Formula	Space group	Theory	m*<sub>DOS</sub> (electrons) [m₀]	300 K effective density of conduction-band states N<sub>C</sub> [cm⁻³]	ΔE to next CB (same spin) [eV]	Hole effective mass m<sub>p</sub>* [m₀]	Density of states effective mass of holes [m₀]	Effective DOS N<sub>v</sub> (T = 300 K) [cm⁻³]
Ba<sub>3</sub>Bi<sub>2</sub>RuO<sub>9</sub>	P-1	DFT (r2SCAN)	1.5	4.5e+19	0.29	0.44	0.85	2e+19